SnI4 (stannic iodide) [P-43m] / DFT (LDA) / unit cell volume: 208.0 Å³ / number of formula units Z: 1
TiNbAlC [P-6m2] / PET-MAD-S 1.6 (machine-learned potential) / unit-cell volume: 112.9 Å³ / number of formula units Z: 2 / volume per atom: 14.11 Å³
CdLiBi [P4/nmm] / rev-vdW-DF2 / volume of the unit cell: 145.0 Å³ / number of atoms in the cell: 6
KTaO3 (potassium metatantalate) [R3m] / DFT-PBE / cell volume (hexagonal axes, 15 atoms): 196.5 Å³
Sc2PdAl [P4/mmm] / DFT (r2SCAN) / cell volume V (4 atoms): 74.36 Å³ / volume per atom: 18.59 Å³
hexagonal NiSe [P63/mmc] / r2SCAN+rVV10 / conventional cell volume: 63.60 Å³ / number of atoms in the cell: 4 / volume per atom: 15.90 Å³
HfNiSi [P63mc] / DFT (r2SCAN) / volume of the conventional unit cell (Z = 2): 88.92 Å³
WMo2Co [R-3m] / PET-OMat-S (machine-learned potential) / unit cell volume (hexagonal axes): 177.7 Å³ / number of atoms in the cell: 12
TaNi3 [P63/mmc] / DFT (r2SCAN) / unit-cell volume (8 atoms): 95.83 Å³ / volume per atom: 11.98 Å³
YTaO4 (yttrium orthotantalate) [P-4m2] / DFT (r2SCAN) / unit-cell volume (6 atoms): 68.26 Å³
K2WO4 (potassium orthotungstate) [Fd-3m] / DFT-PBEsol / volume of the conventional unit cell (Z = 8): 979.8 Å³
Pt10SiGe [P-1] / PET-OMAD-S (machine-learned potential) (remark: doubtful: it relaxed to a cell whose proportions differ from the given one's by over 8%) / conventional cell volume: 178.5 Å³ / number of formula units Z: 1
CaSb [P63/mmc] / MS-PBEl / cell volume: 134.6 Å³ / number of formula units Z: 2 / volume per atom: 33.66 Å³
Mn2Fe4AlS8 [C2] / DFT (r2SCAN) / volume of the unit cell: 611.7 Å³ / number of formula units Z: 2
MgZn3S2Se2 [R-3m] / MACE-MPA-0 (machine-learned potential) / conventional cell volume (hexagonal axes): 436.9 Å³ / number of formula units Z: 3
ScPd2Sb [I4/mmm] / DFT (r2SCAN) / unit-cell volume: 141.6 Å³ / number of atoms in the cell: 8 / volume per atom: 17.70 Å³
WMoS4 [P-6m2] / PET-OMAD-S+D3(BJ) (machine-learned potential) / unit-cell volume: 98.43 Å³ / number of formula units Z: 1 / volume per atom: 16.41 Å³
BeCaTe2 [I-42d] / DFT-PBEsol (remark: doubtful: it relaxed to a cell whose proportions differ from the given one's by over 8%) / unit cell volume (Z = 4): 435.2 Å³
alpha-lanthanum carbide / PET-OMAD-S (machine-learned potential) / unit cell volume: 99.41 Å³ / number of formula units Z: 2 / volume per atom: 16.57 Å³
Rb2(N3)I [P4/mbm] / r2SCAN+rVV10 / unit cell volume: 306.4 Å³ / number of formula units Z: 2
alpha-tungstia [P4/nmm] / DFT (r2SCAN) / unit cell volume (Z = 2): 111.4 Å³
CsPbClBr2 [P4/mmm] / PET-OMAD-S (machine-learned potential) / unit cell volume (10 atoms): 389.0 Å³
TaNb2 [P4/mmm] / SevenNet-0 (machine-learned potential) / volume of the conventional unit cell (6 atoms): 109.7 Å³
Bi2O3 (bismuth sesquioxide) [Fd-3m] / r2SCAN+rVV10 / conventional cell volume (80 atoms): 1398 Å³